Calculated properties

With r²SCAN, we obtain for tetragonal Zr2ReIn [P4/mmm, tetragonal] a volume of the unit cell of 78.72 Å³ and a number of atoms in the cell of 4. Calculations on orthorhombic AgNiCu2Al4 [Pmmm, orthorhombic] with GGA-PBEsol yield a volume of the unit cell (Z = 1) of 106.8 Å³ and a volume per atom of 13.36 Å³. Calculations on cubic MgRhPtAl [F-43m, cubic] with OFR2 yield a volume of the unit cell of 224.7 Å³, a number of formula units Z of 4 and a volume per atom of 14.04 Å³. With GGA-PBEsol, we obtain for tetragonal BaMgZrSe4 [P4/nbm, tetragonal] a volume of the unit cell (14 atoms) of 433.7 Å³ and a volume per atom of 30.98 Å³. Calculations on cubic CsAu [Pm-3m, cubic] with AM05 yield a volume of the unit cell of 73.99 Å³, a number of formula units Z of 1 and a volume per atom of 37.00 Å³. Calculations on orthorhombic GeAs2STe3 [Imm2, orthorhombic] with SevenNet-0 (machine-learned potential) (remark: doubtful: it relaxed to a cell whose proportions differ from the given one's by over 8%) yield a volume of the unit cell of 382.7 Å³ and a number of formula units Z of 2. With r²SCAN, we obtain for monoclinic Sr2PtZn3 [Cm, monoclinic] a volume of the unit cell of 283.8 Å³, a number of atoms in the cell of 12 and a volume per atom of 23.65 Å³. With r2SCAN+rVV10, we obtain for monoclinic Sr3Al2O6 [P2_1/c, monoclinic] a volume of the unit cell of 361.9 Å³, a number of formula units Z of 2 and a volume per atom of 16.45 Å³. With r²SCAN, we obtain for cubic Ni4Ga3Si [Im-3m, cubic] a volume of the unit cell (Z = 2) of 185.9 Å³. Calculations on AgYS2 [I41md] with GGA-PBE yield a volume of the unit cell of 356.2 Å³ and a number of atoms in the cell of 16. With GGA-PBE, we obtain for tetragonal InGaBi2 [P4_2/nmc, tetragonal] a volume of the unit cell of 232.8 Å³ and a number of formula units Z of 2. Calculations on LiMgGaO3 [Imm2] with MACE-MPA-0+D3(BJ) (machine-learned potential) yield a volume of the unit cell (Z = 2) of 106.8 Å³. With r2SCAN+rVV10, we obtain for NbSnS3Se [P3m1] a volume of the unit cell (Z = 1) of 130.4 Å³. With PBEsol+D3(BJ), we obtain for alpha-MgCl2 [R-3m] a volume of the unit cell (hexagonal axes) of 187.8 Å³ and a number of formula units Z of 3. Calculations on monoclinic InPbI2Br [Cm, monoclinic] with r²SCAN yield a volume of the unit cell (20 atoms) of 837.5 Å³ and a volume per atom of 41.87 Å³. With HSE, we obtain for MgZrCuZn [F-43m] a volume of the unit cell (16 atoms) of 270.8 Å³. Calculations on monoclinic Cs2BaHg2S4 [C2/m, monoclinic] with PET-OMAD-S (machine-learned potential) yield a volume of the unit cell of 558.5 Å³ and a number of formula units Z of 2. Calculations on rhombohedral HfZr2WF12 [R-3m, rhombohedral] with PET-OMat-S (machine-learned potential) (remark: doubtful: it relaxed to a cell whose proportions differ from the given one's by over 8%) yield a volume of the unit cell (hexagonal axes) of 903.6 Å³, a number of formula units Z of 3 and a volume per atom of 18.82 Å³. Calculations on monoclinic Zr3Te4Se2 [C2/m, monoclinic] with r2SCAN+D4 yield a volume of the unit cell of 541.8 Å³ and a number of formula units Z of 2. Calculations on triclinic InSeO3H [P-1, triclinic] with SevenNet-0 (machine-learned potential) yield a volume of the unit cell (12 atoms) of 174.0 Å³. With r²SCAN, we obtain for tetragonal Y7Ni16 [I-42m, tetragonal] a volume of the unit cell (Z = 2) of 706.6 Å³. Calculations on hexagonal Zr2WC [P6_3/mmc, hexagonal] with PET-OMat-S (machine-learned potential) yield a volume of the unit cell of 131.7 Å³, a number of atoms in the cell of 8 and a volume per atom of 16.46 Å³. Calculations on orthorhombic Ta8N5 [Cmmm, orthorhombic] with GGA-PBE yield a volume of the unit cell of 329.6 Å³ and a number of formula units Z of 2. With r²SCAN, we obtain for hexagonal CuS [P6_3mc, hexagonal] a volume of the unit cell of 68.81 Å³ and a number of atoms in the cell of 4. Calculations on cubic inverse perovskite Ca3GeO with MS2 yield a volume of the unit cell (5 atoms) of 105.2 Å³. With MACE-MPA-0 (machine-learned potential), we obtain for hexagonal Hf2ScN [P6_3/mmc, hexagonal] a volume of the unit cell (8 atoms) of 139.0 Å³. Calculations on Cu2HgSnS4 [I-42m] with r2SCAN+D3(BJ)-ATM yield a volume of the unit cell (Z = 2) of 337.1 Å³ and a volume per atom of 21.07 Å³. Calculations on LaCdGa2Al4 [P4/mmm] with PET-OMAD-S (machine-learned potential) yield a volume of the unit cell (Z = 1) of 162.0 Å³. With r2SCAN+rVV10, we obtain for trigonal ZrPtSe4 [P-3m1, trigonal] a volume of the unit cell (Z = 1) of 141.5 Å³. With rMS-RPBEl, we obtain for BaMoPO6 [P312] (remark: not the ground state) a volume of the unit cell of 126.9 Å³ and a number of formula units Z of 1. With PET-OMat-S (machine-learned potential), we obtain for tetragonal SrNdCrO4 [I4mm, tetragonal] a volume of the unit cell (Z = 2) of 188.7 Å³ and a volume per atom of 13.48 Å³. With PET-MAD-S 1.6 (machine-learned potential), we obtain for monoclinic Hf4S5TeSe2 [Cm, monoclinic] a volume of the unit cell of 592.3 Å³ and a number of formula units Z of 2.